Simulation summary

At the DFT (r2SCAN) level, YPd3Al9 in #155 shows an imaginary part of the dielectric constant due to interband transitions at 0.5 eV of 27, an imaginary part of the dielectric constant due to interband transitions at 0.75 eV of 17, an imaginary part of the dielectric constant due to interband transitions at 1 eV of 18, an imaginary part of the dielectric constant due to interband transitions at 1.25 eV of 18, an imaginary part of the dielectric constant due to interband transitions at 1.5 eV of 22 and an imaginary part of the dielectric constant due to interband transitions at 2 eV of 21.

According to DFT (r2SCAN), a random mixed crystal of Fe0.25Mo0.75 in #229 has an average NN distance d(Fe–Fe) of 2.63 angstrom, an average Fe–Mo nearest-neighbor distance of 2.68 angstrom and an average NN distance d(Mo–Mo) of 2.69 angstrom.

According to r²SCAN+rVV10, Nd2H2I3Br in P3m1 has an average electron effective mass of 1.10 m_0.

At the r²SCAN+U level, PbFeZr(PO4)3 in #161 shows a formation energy from the elements of -2.59 eV atom⁻¹.

At the DFT (r2SCAN) level, PtSiS in Pbca shows an average Pt Bader charge of -1.17 e, an average Si Bader charge of 2.01 e and an average S Bader charge of -0.84 e.

According to r²SCAN+U, CaMnF5 in #15 has an elastic stiffness constant C44 of 29.1 GPa, an elastic stiffness constant C55 of 53.2 GPa, an elastic stiffness constant C66 of 10.3 GPa, an elastic stiffness constant C15 of 53.9 GPa, an elastic stiffness constant C25 of -26.6 GPa and an elastic stiffness constant C35 of -12.4 GPa.

According to r²SCAN+U, Ba2MoO4 in #71 has a formation energy from the elements of -2.72 eV atom⁻¹.

According to DFT (LDA), pyrochlore bismuth pyrostannate (+2% [110] uniaxial strain) has a calculated energy gap of 2.68 eV. In the lab, unstrained Bi2Sn2O7 (phase not stated) shows an optical gap of 2.75 eV (Tauc plot, hydrothermal powder, UV-vis diffuse reflectance).